Boltzmann equation in r2SCAN predicts that tetragonal HgAg2GeS4 (I-42m) (temperature: 300) has a mean relative phonon linewidth at 300 K (BTE, r2SCAN) of 9.26 %.